First-principles data

Task: estimate the HSE06 result for Ca4PAsO (I4mm).
Answer: computed lowest direct bandgap 2.297 eV

Q: What does r²SCAN give for Zn4CuY (Pmma)?
A: The computed bandgap is 0.00 eV.

Task: estimate the r²SCAN result for iridium-193 Mössbauer spectra of ZnIr3 (Imm2).
Answer: mean isomer shift δ with respect to metallic iridium 0.01 mm/s

Q: What does r²SCAN give for C on O's site next to N on O's site in α-quartz SiO2 (P3221) (remark: C_O–N_O(-1) has rearranged away from the named sites; C_O–N_O(-1) may not be converged)?
A: The binding energy Eb (> 0 is attractive) for (C_O-N_O)′ from C_O^{×} + N_O′ is 0.84 eV.

Task: estimate the vdW-DF2 result for HfZr2GeO8 (I-4).
Answer: formation energy from the elements -3.33 eV per atom

Task: estimate the r²SCAN result for TaNbAu2 (Pmma).
Answer: DOS(EF) (with SOC) 0.65 per eV per atom

Q: What does PBEsol give for ZnO (P3m1)?
A: The computed bandgap is 0.63 eV.
When ZnO (wurtzite, P63mc) is measured, the band gap is 3.2 eV.

Task: estimate the r²SCAN+rVV10 with HSE06 band edges result for a silicon carbide (100) (F-43m)/cubic indium phosphide (100) junction, coincidence cell 2.
Answer: band offset VBM(SiC) − VBM(InP) 0.198 eV and band offset CBM(SiC) − CBM(InP) 1.04 eV

Q: What does r²SCAN give for Sc3Mg3CuGe2 (P-62m)?
A: The absorption cross section per unit volume of a small sphere in water from 400 to 700 nm is 15 μm²/μm³ and the absorption cross section per unit volume of a small sphere in water from 700 to 1350 nm is 4.4 μm²/μm³.

Task: estimate the r²SCAN result for Pt2LiK2O6 (C2/m).
Answer: platinum site moment 0.16 μB

Q: What does r²SCAN+rVV10 give for Ba6Te3SeS2 (C2/m) (T/K = 300)?
A: The lattice thermal conductivity κL of an individual 100 nm crystallite along the a axis is 2.2 W/(m·K), the lattice contribution to the thermal conductivity along b within one grain of size 100 nm is 2.1 W/(m·K) and the c-axis lattice thermal conductivity of a single 100 nm grain is 2.5 W/(m·K).

Q: What does HSE06 give for TaNaSi2N4 (P63/mmc)?
A: The computed bandgap is 0.00 eV.

Task: estimate the r²SCAN result for beta-LaB5O9 (T/K = 600).
Answer: median phonon mean free path for heat conduction 12 nm, thermal-conductivity-weighted median phonon group velocity 3.1 km s⁻¹ and median lifetime of heat-carrying phonons 3.7 ps

Task: estimate the r²SCAN result for Cu3Mg2Ge2 (C2/m).
Answer: unscreened plasma energy of the conduction electrons 5.48 eV, minimum unscreened ħω_p over polarizations 4.74 eV, lowest plasmon energy ħω_pl 15.56 eV, plasmonic FOM (−Re ε/Im ε) at 633 nm 0.35, solar energy absorption of an opaque layer 36 % and visible light transmittance of a 10 nm film 22 %

Q: What does HSE06 with spin–orbit coupling give for positive charge carriers (holes) in SnAg2TeS2 (Imm2)?
A: The absolute Seebeck coefficient S(T = 900 K) at doping level N = 1e+18 cm⁻³ is 612 uV/K, the absolute Seebeck coefficient S(T = 900 K) at doping level N = 1e+19 cm⁻³ is 455 uV/K, the absolute Seebeck coefficient S(T = 900 K) at doping level N = 1e+20 cm⁻³ is 267 uV/K and the absolute Seebeck coefficient S(T = 900 K) at doping level N = 1e+21 cm⁻³ is 120 uV/K.

Task: estimate the r²SCAN result for SrPd2Al5 (Immm).
Answer: interband ε2 at 0.5 eV 52, interband ε2 at 0.75 eV 40, interband ε2 at 1 eV 36, interband ε2 at 1.25 eV 29, interband ε2 at 1.5 eV 19 and interband ε2 at 2 eV 16

Q: What does r²SCAN shifted to the HSE06 gap with spin–orbit coupling give for CdMg3Po4 (P-43m)?
A: The absorption coefficient at 589 nm from direct transitions is 8.5 per μm and the maximum theoretical PV efficiency for a 0.5-micrometer-thick absorber (direct absorption only) is 21.7 %.

Task: estimate the HSE06 result for Pd2BaP3 (P21/c).
Answer: computed lowest direct bandgap 0.35 eV, computed Eg^SOC 0.28 eV and computed smallest direct gap including spin–orbit coupling (SOC) 0.35 eV

Q: What does r²SCAN+rVV10 give for AlGeTe (R-3m)?
A: The E_exf per unit area is 14.9 meV/Å^2, the exfoliation energy E_exf is 35 meV atom⁻¹, the monolayer IP is 5.01 eV and the χ (monolayer) is 3.57 eV.

Q: What does PBEsol give for RhRu3Y2B4C2 (C222) (remark: doubtful: the average over energy may be far from the value at the Fermi level itself, and can even change the other way)?
A: The DOS within ~0.4 eV of EF is 0.682 states/eV per atom.

Q: What does Boltzmann equation in PET-MAD, on a structure that the potential relaxed and DFT didn't give for PdGe2O6 (P42/mnm) (temperature: 300)?
A: The relative coherence contribution to the lattice thermal conductivity at 300 K (BTE, machine-learned potential) is 1.73 %, the τ_4ph⁻¹/τ_tot⁻¹ for heat-carrying phonons at T = 300 K (machine-learned potential, Boltzmann equation) is 5.3 %, the mean free path above which phonons carry half of the heat at 300 K (Boltzmann transport, machine-learned potential) is 60.6 nm, the aa component of the lattice thermal conductivity tensor at 300 K (phonon Boltzmann equation, ML interatomic potential) is 28.32 W/(m·K), the lattice thermal conductivity along the b axis at 300 K from the Boltzmann transport equation with a machine-learning potential is 28.32 W/(m·K) and the κL along c at 300 K (MLIP-BTE) is 37.93 W/(m·K).

Task: estimate the r²SCAN shifted to the HSE06 gap with spin–orbit coupling result for Os2K4OCl10 (I4/mmm).
Answer: long-wavelength index of refraction 2.25, high-frequency dielectric constant ε∞ 5.07, static electronic birefringence 1.039, birefringence (λ = 589 nm) 2.920, absorption threshold for vertical transitions at α = 1 μm⁻¹ 1.46 eV and computed absorption threshold measured from the band-gap energy 0.03 eV

Q: What does r²SCAN give for PtCo5Hf6 (Cmmm)?
A: The minimum Hf–Co interatomic distance is 2.72 Å and the minimum Hf–Pt interatomic distance is 2.80 Å.

Task: estimate the r²SCAN result for the Al2NiLi(103) surface (P4/mmm) (non-spin-polarized).
Answer: electron work function 3.95 eV